At the LDA level, FeCoPtNi (space group Pmmm, orthorhombic) shows a density of states within about 0.2 eV of the Fermi level of 0.798 states/eV per atom, a mean Fermi velocity of 3.210 10⁵ m/s, a spin polarisation near the Fermi level of -34.87 %, a largest spin moment on one atom of 2.740 μB, a magnetocrystalline anisotropy (positive for an easy axis) of 0.554 meV/atom and a magnetocrystalline anisotropy per volume (positive for an easy axis) of 7.444 MJ/m³.

At the r²SCAN+rVV10 level, F4̄3m BAs (110) grown on Pm3̄m Ca₃BiN (110), fit 3 shows a work of separation of 0.632 J/m² and a shortest distance across of 2.85 Å.

According to r²SCAN + spin-orbit coupling, electrons in ScAl7N8 (space group Cm) has a Seebeck coefficient at 600 K (doping 1e+18 per cm³) of -450 μV/K, a Seebeck coefficient at 600 K (doping 1e+19 per cm³) of -260 μV/K, a Seebeck coefficient at 600 K (doping 1e+20 per cm³) of -128 μV/K and a Seebeck coefficient at 600 K (doping 1e+21 per cm³) of -69 μV/K.

According to PBEsol+U, a Ti substitutional on Mg (site 2 of 2) in magnesium orthovanadate (space group Cmce, orthorhombic) (1/6 substitution) has a net spin moment of the cell of 2 μB and a largest spin moment on one atom of 0.958 μB.